r²SCAN run on Ba3In8Ge3 [Immm] finished: 5p-projected electron count per Ba site in the occupied bands = 5.9, occupied Ba 5p band centre relative to EF = -13.89 eV, 5s-projected electron count per In site in the occupied bands = 1.2, occupied In 5s band centre relative to EF = -5.40 eV, 5p-projected electron count per In site in the occupied bands = 2.2, occupied In 5p band centre relative to EF = -2.88 eV
r2SCAN+rVV10 run on C13H10N2O4 [P21] finished: 2p-projected electron count per C site in the occupied bands = 2.7, DOS-weighted average of E − E_VBM over occupied C 2p states = -4.74 eV, 1s-projected electron count per H site in the occupied bands = 0.7, DOS-weighted average of E − E_VBM over occupied H 1s states = -5.91 eV, 2p-projected electron count per O site in the occupied bands = 4.4, DOS-weighted average of E − E_VBM over occupied O 2p states = -3.81 eV
r²SCAN run on Ba6MgAl2 [Immm] finished: 5p-projected electron count per Ba site in the occupied bands = 6.0, occupied Ba 5p band centre relative to EF = -14.50 eV, 3p-projected electron count per Al site in the occupied bands = 3.1, occupied Al 3p band centre relative to EF = -1.08 eV
r2SCAN+rVV10 run on actinium mercury oxide Ac2HgO2 [I4/mmm] finished: 5d-projected electron count per Hg site in the occupied bands = 9.9, occupied Hg 5d band centre relative to EF = -7.72 eV, 6d-projected electron count per Ac site in the occupied bands = 1.5, occupied Ac 6d band centre relative to EF = -3.91 eV, 5f-projected electron count per Ac site in the occupied bands = 0.4, occupied Ac 5f band centre relative to EF = -3.81 eV
r²SCAN run on Nb-Ni-Ru-Zn compound NbNiRuZn [I-4m2] finished: 3d-projected electron count per Zn site in the occupied bands = 9.9, occupied Zn 3d band centre relative to EF = -7.33 eV
r²SCAN run on La-Rh compound La2Rh3 [Fdd2] finished: 5d-projected electron count per La site in the occupied bands = 2.1, occupied La 5d band centre relative to EF = -2.35 eV, 4f-projected electron count per La site in the occupied bands = 0.2, occupied La 4f band centre relative to EF = -1.81 eV, 4d-projected electron count per Rh site in the occupied bands = 8.3, occupied Rh 4d band centre relative to EF = -2.31 eV
r²SCAN run on Y-Pd-Ag-Ga compound Y4PdAg2Ga [R-3m] finished: 4s-projected electron count per Ga site in the occupied bands = 1.2, occupied Ga 4s band centre relative to EF = -6.34 eV, 4p-projected electron count per Ga site in the occupied bands = 2.6, occupied Ga 4p band centre relative to EF = -1.90 eV
r²SCAN run on titanium rhodium silicide Ti2RhSi2 [P4/mbm] finished: 3d-projected electron count per Ti site in the occupied bands = 3.0, occupied Ti 3d band centre relative to EF = -1.98 eV, 4d-projected electron count per Rh site in the occupied bands = 8.3, occupied Rh 4d band centre relative to EF = -3.31 eV, 3p-projected electron count per Si site in the occupied bands = 3.0, occupied Si 3p band centre relative to EF = -3.92 eV
r²SCAN run on Ag6As2O13V2 [C2/c] finished: 4p-projected electron count per As site in the occupied bands = 1.2, DOS-weighted average of E − E_VBM over occupied As 4p states = -6.04 eV, 2p-projected electron count per O site in the occupied bands = 4.9, DOS-weighted average of E − E_VBM over occupied O 2p states = -3.73 eV
r2SCAN+rVV10 run on Rb4Au6S5 [P-62c] finished: 4p-projected electron count per Rb site in the occupied bands = 6.0, DOS-weighted average of E − E_VBM over occupied Rb 4p states = -10.43 eV, 5d-projected electron count per Au site in the occupied bands = 9.6, DOS-weighted average of E − E_VBM over occupied Au 5d states = -2.96 eV, 3p-projected electron count per S site in the occupied bands = 4.9, DOS-weighted average of E − E_VBM over occupied S 3p states = -2.55 eV
r2SCAN+rVV10 run on C14H6K2O18Tb2 [P-1] finished: 2p-projected electron count per C site in the occupied bands = 2.3, DOS-weighted average of E − E_VBM over occupied C 2p states = -5.38 eV, 2p-projected electron count per O site in the occupied bands = 4.7, DOS-weighted average of E − E_VBM over occupied O 2p states = -3.17 eV
r2SCAN+rVV10 run on C2H4O [P21/c] finished: 2p-projected electron count per C site in the occupied bands = 2.9, DOS-weighted average of E − E_VBM over occupied C 2p states = -4.40 eV, 1s-projected electron count per H site in the occupied bands = 0.8, DOS-weighted average of E − E_VBM over occupied H 1s states = -5.91 eV, 2p-projected electron count per O site in the occupied bands = 4.6, DOS-weighted average of E − E_VBM over occupied O 2p states = -2.96 eV
r²SCAN run on Ca2ZnIn5 [I4/mmm] finished: 3d-projected electron count per Zn site in the occupied bands = 10, occupied Zn 3d band centre relative to EF = -7.28 eV, 5s-projected electron count per In site in the occupied bands = 1.3, occupied In 5s band centre relative to EF = -5.15 eV, 5p-projected electron count per In site in the occupied bands = 2.3, occupied In 5p band centre relative to EF = -2.63 eV
r²SCAN run on As2Ca3InN [Immm] finished: 4p-projected electron count per As site in the occupied bands = 4.6, occupied As 4p band centre relative to EF = -1.61 eV, 2p-projected electron count per N site in the occupied bands = 4.6, occupied N 2p band centre relative to EF = -2.36 eV
r²SCAN run on magnesium zirconium ruthenium silicide MgZr2Ru5Si2 [P4/mbm] finished: 4d-projected electron count per Zr site in the occupied bands = 2.8, occupied Zr 4d band centre relative to EF = -2.38 eV, 4d-projected electron count per Ru site in the occupied bands = 7.6, occupied Ru 4d band centre relative to EF = -2.33 eV, 3p-projected electron count per Si site in the occupied bands = 2.6, occupied Si 3p band centre relative to EF = -4.32 eV
r²SCAN run on Ba-Mg-Rh-Ga compound BaMg2RhGa [P4/mmm] finished: 4p-projected electron count per Ga site in the occupied bands = 2.9, occupied Ga 4p band centre relative to EF = -2.03 eV